DFT results

crystal, symmetry, system, theory, result
Ni0.5Fe0.5TiO3, "R-3, No. 148", random mixed crystal, r2SCAN+U, average Ni–O nearest-neighbor distance 2.09 angstrom; average Fe–O nearest-neighbor distance 2.13 angstrom
ZnTaSbO6, P42/mnm, random alloy, r²SCAN, average Ta–O nearest-neighbor distance 1.99 angstrom; average Sb–O nearest-neighbor distance 1.99 angstrom
Zr0.741Te0.259Se2, "P-3m1, No. 164", random mixed crystal, r2SCAN+rVV10, average Zr–Se nearest-neighbor distance 2.70 angstrom; average Te–Se nearest-neighbor distance 2.77 angstrom
La0.25Y0.75NbO4, "C2/c, No. 15", random mixed crystal, r²SCAN, average La–O nearest-neighbor distance 2.47 angstrom; average Y–O nearest-neighbor distance 2.37 angstrom
(In0.375Lu0.625)2O3, "Ia-3, No. 206", random mixed crystal, r²SCAN, average In–O nearest-neighbor distance 2.20 angstrom; average Lu–O nearest-neighbor distance 2.23 angstrom
Lu0.125Gd0.875TaO4, "P2/c, No. 13", random mixed crystal, r²SCAN, average Lu–O nearest-neighbor distance 2.36 angstrom; average Gd–O nearest-neighbor distance 2.40 angstrom
IrRhP, "Fm-3m, No. 225", random mixed crystal, r²SCAN, average Ir–P nearest-neighbor distance 2.39 angstrom; average Rh–P nearest-neighbor distance 2.40 angstrom
BN0.923As0.077, F-43m, random alloy, r²SCAN, average B–N nearest-neighbor distance 1.59 angstrom; average B–As nearest-neighbor distance 1.86 angstrom
(Sc0.125Gd0.875)2O3, "Ia-3, No. 206", random mixed crystal, r²SCAN, average Sc–O nearest-neighbor distance 2.18 angstrom; average Gd–O nearest-neighbor distance 2.32 angstrom
CuAl0.5Sc0.5O2, "P6_3/mmc, No. 194", random mixed crystal, r²SCAN, average Al–O nearest-neighbor distance 1.94 angstrom; average Sc–O nearest-neighbor distance 2.09 angstrom
CuGa(Te0.375S0.625)2, "I-42d, No. 122", random mixed crystal, r2SCAN+rVV10, average Cu–Te nearest-neighbor distance 2.55 angstrom; average Cu–S nearest-neighbor distance 2.31 angstrom; average Ga–Te nearest-neighbor distance 2.58 angstrom; average Ga–S nearest-neighbor distance 2.33 angstrom
Mo0.25Sn0.75O2, "P4_2/mnm, No. 136", random mixed crystal, r2SCAN+U, average Mo–O nearest-neighbor distance 2.04 angstrom; average Sn–O nearest-neighbor distance 2.06 angstrom
Al3InC3, "R-3m, No. 166", random mixed crystal, r²SCAN, average Al–C nearest-neighbor distance 2.09 angstrom; average In–C nearest-neighbor distance 2.27 angstrom
Co2Fe0.25Ti0.75Ga, "Fm-3m, No. 225", random mixed crystal, r²SCAN, average Co–Fe nearest-neighbor distance 2.47 angstrom; average Co–Ti nearest-neighbor distance 2.51 angstrom
CaCo0.75Mg0.25Si2O6, "C2/c, No. 15", random mixed crystal, r2SCAN+U, average Co–O nearest-neighbor distance 2.10 angstrom; average Mg–O nearest-neighbor distance 2.08 angstrom
YSc3Ir7Ge6, "Im-3m, No. 229", random mixed crystal, r²SCAN, average Y–Ir nearest-neighbor distance 2.94 angstrom; average Y–Ge nearest-neighbor distance 2.97 angstrom; average Sc–Ir nearest-neighbor distance 2.89 angstrom; average Sc–Ge nearest-neighbor distance 2.94 angstrom
(Ga0.625Sc0.375)2O3, "C2/m, No. 12", random mixed crystal, r²SCAN, average Ga–O nearest-neighbor distance 1.96 angstrom; average Sc–O nearest-neighbor distance 2.07 angstrom
MgZnTe (11.4% Mg), "P6_3mc, No. 186", random mixed crystal, r2SCAN+rVV10, average Mg–Te nearest-neighbor distance 2.75 angstrom; average Zn–Te nearest-neighbor distance 2.64 angstrom
MoSe1.778S0.222, P63/mmc, random alloy, r2SCAN+rVV10, average Mo–Se nearest-neighbor distance 2.53 angstrom; average Mo–S nearest-neighbor distance 2.41 angstrom
Cu2GeTe0.733Se2.267, Imm2, random alloy, r2SCAN+rVV10, average Cu–Te nearest-neighbor distance 2.53 angstrom; average Cu–Se nearest-neighbor distance 2.39 angstrom; average Ge–Te nearest-neighbor distance 2.62 angstrom; average Ge–Se nearest-neighbor distance 2.44 angstrom
HgS0.238Te0.762, P3221, random alloy, r2SCAN+rVV10, average Hg–S nearest-neighbor distance 2.43 angstrom; average Hg–Te nearest-neighbor distance 2.71 angstrom
Ca0.75Y0.25Mn2Ge2, "I4/mmm, No. 139", random mixed crystal, r²SCAN, average Ca–Mn nearest-neighbor distance 3.41 angstrom; average Ca–Ge nearest-neighbor distance 3.20 angstrom; average Y–Mn nearest-neighbor distance 3.39 angstrom; average Y–Ge nearest-neighbor distance 3.18 angstrom
BeTe0.923S0.077, F-43m, random alloy, r²SCAN, average Be–Te nearest-neighbor distance 2.45 angstrom; average Be–S nearest-neighbor distance 2.20 angstrom
Co0.733Rh0.267Al, "Pm-3m, No. 221", random mixed crystal, r²SCAN, average Co–Al nearest-neighbor distance 2.48 angstrom; average Rh–Al nearest-neighbor distance 2.53 angstrom